{"formula": "NaSr2Y2Os6Si6", "sg": "Amm2", "xc": "r2SCAN meta-GGA", "theoretical density [g/cm3]": 7.76, "formation energy with respect to competing phases [meV atom⁻¹]": 19, "cohesive energy E_c [eV per atom]": 5.89, "DOS(E_F) [per eV per atom]": 0.43}
{"formula": "TaNb2W5", "sg": "I4/mmm", "xc": "r2SCAN meta-GGA", "Nb NQCC (absolute value) [MHz]": 7.60, "highest ν_NQR(Nb) [MHz]": 1.27}
{"formula": "monoclinic CuNiO2", "sg": "C2/m, No. 12", "case": "(100) surface, t_film = 4.8 Å", "xc": "r2SCAN meta-GGA", "remark": "doubtful", "electron work function [eV]": 4.6}
{"formula": "rhombohedral NaScTiPbO6", "sg": "R3, No. 146", "xc": "DFT-LDA", "ΔH_f [eV per atom]": -2.6}
{"formula": "trigonal PtSSe", "sg": "P3m1, No. 156", "case": "at p = 2 GPa", "xc": "rVV10", "atomic volume [Å³/atom]": 20}
{"formula": "tetragonal Nb5Pt4Au", "sg": "P4/mmm, No. 123", "xc": "r2SCAN meta-GGA", "ε′(633 nm)": -9.3, "imaginary relative permittivity (2nk) at 633 nm": 29}
{"formula": "monoclinic MgIn2Te2Se2", "sg": "C2, No. 5", "xc": "r2SCAN+SOC", "S (undoped, 900 K) [uV/K]": -394}
{"formula": "triclinic Ba4Bi3F17", "sg": "P1, No. 1", "xc": "r2SCAN meta-GGA", "electron effective mass at 3° from the c axis [m₀]": 8.3, "effective electron mass at 4° to the a* axis [m₀]": 20}
{"formula": "hexagonal La3AuAl3Si2", "sg": "P-62m, No. 189", "case": "(10-10) surface, t_film = 6.2 Å", "xc": "mBEEF", "remark": "doubtful: it includes the strain energy of another functional's geometry", "specific surface energy [J/m^2]": 0.8}
{"formula": "tetragonal K3TlBr4", "sg": "I4/mmm, No. 139", "xc": "r2SCAN+rVV10", "hole effective mass in the ab plane [m₀]": 0.37}
{"formula": "P63/mmc WSe2(0001) on I4/mmm Sm2O2Te(101)", "xc": "r2SCAN+rVV10", "work of separation per unit area [J/m^2]": 0.46, "smallest cross-interface atomic separation [Å]": 3.13, "dipole-induced potential shift at the interface [eV]": 1.13}
{"formula": "CaGd2O4", "sg": "Fd-3m", "xc": "r2SCAN meta-GGA", "pressure shift rate of the highest-frequency vibrational mode [cm-1/GPa]": 6.0, "mode Grüneisen parameter γ(ω_max)": 1.26, "minimum Grüneisen coefficient of vibrational modes with wavenumbers of at least 50 cm-1": -1.7, "elastic bulk modulus [GPa]": 114}
{"formula": "RuSbAs", "sg": "Pmn21", "xc": "r2SCAN meta-GGA", "electron effective mass m_e* along the b direction [m₀]": 0.51, "electron effective mass along the a axis [m₀]": 0.75, "effective mass of electrons along the crystallographic c axis [m₀]": 2.0}
{"formula": "hexagonal Hf6MoSb2", "sg": "P-62m, No. 189", "xc": "r2SCAN meta-GGA", "calculated E_g [eV]": 0.0}
{"formula": "trigonal BaLaZn2Ge2", "sg": "P-3m1, No. 164", "xc": "r2SCAN meta-GGA", "bare plasma frequency ω_pl [eV]": 2.28, "root-mean-square Fermi velocity [×10⁵ m/s]": 2.99, "resistivity–mean free path product (ρλ) [×10⁻¹⁶ Ω m²]": 31.0, "lowest free-carrier plasma energy [eV]": 0.92, "largest principal value of ω_p [eV]": 2.72, "resistivity × MFP along the best axis [×10⁻¹⁶ Ω m²]": 22.6}
{"formula": "orthorhombic RhAu3Zn7", "sg": "Cmcm, No. 63", "xc": "r2SCAN meta-GGA", "reflectance at a wavelength of 450 nm [%]": 63, "reflectance at a wavelength of 550 nm [%]": 66, "reflectance at a wavelength of 633 nm [%]": 71, "reflectance at a wavelength of 650 nm [%]": 72}
{"formula": "orthorhombic FrMgAuS2", "sg": "Cmme, No. 67", "xc": "HSE06 hybrid DFT", "calculated E_g [eV]": 2.9}
{"formula": "orthorhombic CePtAl2", "sg": "Cmcm, No. 63", "xc": "r2SCAN meta-GGA", "elastic constant C44 [GPa]": 41.5, "elastic constant C55 [GPa]": 77.5, "elastic constant C66 [GPa]": 31.8}
{"formula": "monoclinic LaMg3Rh", "sg": "P21/m, No. 11", "xc": "r2SCAN with the coupling to phonons", "γ (r2SCAN, with SOC correction if any) [mJ/(mol K²)]": 7.31}
{"formula": "trigonal Co2Al2Si", "sg": "P-3m1, No. 164", "xc": "r2SCAN meta-GGA", "ρ (I ∥ a) at 300 K [μΩ·cm]": 10, "ρ_c(300 K) [μΩ·cm]": 16}
{"formula": "orthorhombic ordered W0.5Mo0.5S2", "sg": "Amm2, No. 38", "xc": "r2SCAN+rVV10", "average atomic basin volume of tungsten from Bader analysis [Å3]": 12.7, "average atomic basin volume of molybdenum from Bader analysis [Å3]": 12.3, "average atomic basin volume of sulfur from Bader analysis [Å3]": 21.3}
{"formula": "orthorhombic Rb2PdCl3F", "sg": "Amm2, No. 38", "xc": "r2SCAN+rVV10", "hull distance [meV atom⁻¹]": 5, "cohesive energy E_c [eV per atom]": 3.41, "theoretical density [g/cm3]": 3.49}
{"formula": "monoclinic BiSb3Se6", "sg": "P21/m, No. 11", "case": "H_i", "xc": "DD-RSH-CAM", "transition level ε(+1/−1) measured from the VBM [eV]": 0.58, "transition level ε(+1/−1) measured down from the CBM [eV]": 0.18}
{"formula": "monoclinic RbNp3O9", "sg": "Pm, No. 6", "xc": "r2SCAN shifted to the HSE06 gap", "calculated energy difference ΔE (absorption onset minus band gap) [eV]": 0.77, "optical absorption edge at 10 μm⁻¹ (direct transitions only) [eV]": 3.38, "direct contribution to the absorption coefficient at 589 nm [per μm]": 0.00, "ideal solar cell efficiency η (thickness L = 0.5 μm, direct absorption) [%]": 5.7}